Computed values

We ran r2SCAN meta-GGA on Ta4N3 (R-3m) and found that its conventional cell volume (hexagonal axes) is 248.6 Å³ and its number of formula units Z is 3.
We ran rVV10 on C12H12N2Po2 (P-1) and found that its conventional cell volume is 323.5 Å³, its number of atoms in the cell is 28 and its volume per atom is 11.55 Å³.
When Gd2ONF (P-3m1) is calculated with r2SCAN meta-GGA, the conventional cell volume (Z = 2) is 146.3 Å³.
We ran DFT (PBEsol) on Ba2RuFeO6 (Fm-3m) and found that its conventional cell volume (40 atoms) is 502.1 Å³ and its volume per atom is 12.55 Å³.
We ran PBE+U on K2Bi2Cr2O7 (C2/m) and found that its conventional cell volume is 535.3 Å³ and its number of formula units Z is 2.
When LaCo2B2C (I4/mmm) is calculated with r2SCAN meta-GGA, the conventional cell volume (12 atoms) is 140.9 Å³.
We ran r2SCAN meta-GGA on Sc2Ge5 (Cmmm) and found that its conventional cell volume (Z = 4) is 510.4 Å³.
We ran r2SCAN meta-GGA on Y3ScHf4Ag4 (Cm) and found that its conventional cell volume is 542.6 Å³ and its number of atoms in the cell is 24.
We ran HSE06 hybrid DFT on Sr4RuN4 (C2/c) and found that its conventional cell volume is 658.1 Å³ and its number of formula units Z is 4.
When Sn3NiTe4 (R3m) is calculated with rev-vdW-DF2, the conventional cell volume (hexagonal axes, 24 atoms) is 692.1 Å³.
When 3C-SiC is calculated with DFT (PBEsol), the conventional cell volume (Z = 4) is 82.57 Å³.
We ran r2SCAN meta-GGA on MgB2O4 (P21/c) and found that its conventional cell volume is 444.1 Å³ and its number of formula units Z is 8.
When CdZnO2 (R3m) is calculated with MACE-MPA-0+D3(BJ) (machine-learned potential), the conventional cell volume (hexagonal axes) is 170.8 Å³, the number of formula units Z is 3 and the volume per atom is 14.23 Å³.
We ran PET-OMat-S (machine-learned potential) on SrCuBi (I41md) and found that its conventional cell volume is 343.3 Å³ and its number of formula units Z is 4.
When SnMo2O5 (P-1) is calculated with r2SCAN+rVV10, the conventional cell volume (16 atoms) is 225.1 Å³.
When Cr3Si-type Mo3Pt is calculated with MS0, the conventional cell volume (Z = 2) is 122.4 Å³.
We ran r2SCAN meta-GGA on fcc RuH and found that its conventional cell volume (8 atoms) is 62.56 Å³ and its volume per atom is 7.820 Å³.
We ran DFT (PBE) on LuAlO3 (P63/mmc) and found that its conventional cell volume (10 atoms) is 116.5 Å³.
When In4GaAlP6 (P3m1) is calculated with DFT (PBEsol), the conventional cell volume is 283.5 Å³ and the number of formula units Z is 1.
When Cs2PF6 (Fm-3m) is calculated with r2SCAN meta-GGA, the conventional cell volume is 720.2 Å³ and the number of atoms in the cell is 36.
When antifluorite K2Se (Fm-3m) is calculated with DFT (PBEsol), the conventional cell volume is 436.4 Å³, the number of atoms in the cell is 12 and the volume per atom is 36.36 Å³.
When Ba4Mg3Cd (Im-3m) is calculated with HSE06 hybrid DFT, the conventional cell volume is 664.4 Å³ and the number of formula units Z is 2.
We ran LAK on Cs2PdSe8 (I41/acd) and found that its conventional cell volume (88 atoms) is 3140 Å³.
When kotulskite (PdTe) (P63/mmc) is calculated with DFT (PBE), the conventional cell volume is 88.28 Å³ and the number of atoms in the cell is 4.
We ran DFT (PBEsol) on AgSnGaF6 (P312) and found that its conventional cell volume is 135.9 Å³ and its number of atoms in the cell is 9.
When Ca2ScRh7P3 (I-4m2) is calculated with r2SCAN meta-GGA, the conventional cell volume is 419.6 Å³ and the number of atoms in the cell is 26.
When TiCo2Ni (P4/mmm) is calculated with r2SCAN meta-GGA (remark: doubtful), the conventional cell volume is 46.23 Å³ and the number of formula units Z is 1.
When KSrTaO4 (P4/nmm) is calculated with r2SCAN+rVV10, the conventional cell volume is 206.6 Å³, the number of formula units Z is 2 and the volume per atom is 14.76 Å³.
We ran HSE06 hybrid DFT on AuAgSb4 (P2/m) and found that its conventional cell volume is 150.8 Å³, its number of formula units Z is 1 and its volume per atom is 25.13 Å³.
We ran rev-vdW-DF2 on chalcopyrite CuGaTe2 (I-42d) and found that its conventional cell volume (16 atoms) is 444.0 Å³ and its volume per atom is 27.75 Å³.
When Ba5TeSe4 (Immm) is calculated with DFT (PBEsol), the conventional cell volume (20 atoms) is 728.7 Å³.
When CsTlAs (C2/m) is calculated with r2SCAN+rVV10, the conventional cell volume (12 atoms) is 446.5 Å³.